First-principles data

* IrCo2RuSi4 (space group Pm): MACE-MPA-0 (machine-learned potential) conventional cell volume 103.2 Å³, number of formula units Z 1, volume per atom 12.90 Å³
* Ir₅Ta₄As₅ (space group I-4, tetragonal): MACE-MPA-0+D3(BJ) (machine-learned potential) conventional cell volume (28 atoms) 525.5 Å³
* Fe₃GaN₄ (space group P-43m, cubic): PBEsol conventional cell volume 78.48 Å³, number of atoms in the cell 8
* GaMn₂AgTe₄ (space group I-42m, tetragonal): PBEsol (remark: not the ground state) conventional cell volume 477.1 Å³, number of atoms in the cell 16
* TaHfC₂ (space group R-3m, rhombohedral): rev-vdW-DF2 conventional cell volume (hexagonal axes, 12 atoms) 138.9 Å³
* GeBiSbS₄ (space group I-4m2, tetragonal): MACE-MPA-0 (machine-learned potential) conventional cell volume 337.4 Å³, number of atoms in the cell 14
* Cd₄SSeTe₂ (space group P3m1, trigonal): Stillinger-Weber (force field) conventional cell volume 239.5 Å³, number of formula units Z 1
* AlInNAs (space group R3m, rhombohedral): PET-OMat-S (machine-learned potential) conventional cell volume (hexagonal axes, 24 atoms) 456.4 Å³